Simulation summary

Q: What does GGA-PBEsol give for InGaZnO$_{4}$ (IGZO) (#74)?
A: The unit cell volume is 323.9 Å³ and the number of formula units Z is 4.

Q: What does r²SCAN give for Ba$_{2}$Zn$_{7}$Sn (#115)?
A: The volume of the conventional unit cell (Z = 1) is 227.4 Å³.

Q: What does r2SCAN+rVV10 give for Na4P2Se6 (P-1)?
A: The volume of the conventional unit cell (Z = 1) is 302.0 Å³ and the volume per atom is 25.17 Å³.

Task: estimate the GFN1-xTB (tight binding) result for Ti (titanium) (#229).
Answer: volume of the conventional unit cell 35.52 Å³, number of atoms in the cell 2 and volume per atom 17.76 Å³

Task: estimate the CHGNet 0.3.0 (machine-learned potential) result for MnFe (#123).
Answer: volume of the unit cell 21.09 Å³ and number of formula units Z 1

Task: estimate the r2SCAN+rVV10 result for Ca(SeH)Br (#186).
Answer: conventional cell volume (8 atoms) 210.2 Å³

Q: What does GGA-PBEsol give for Fe$_{3}$GaCd$_{2}$ (#123)?
A: The cell volume V (Z = 1) is 85.50 Å³.

Q: What does r2SCAN+rVV10 give for MgCdSe2 (Pmn21)?
A: The cell volume V is 217.4 Å³, the number of atoms in the cell is 8 and the volume per atom is 27.17 Å³.